First-principles data

Crystal	Space group	Method	Unit-cell volume (16 atoms) [Å³]	Volume per atom [Å³]
Zn$_4$Sn$_2$SiGeN$_8$	Pm, #6	DFT-PBEsol	192.0	12.00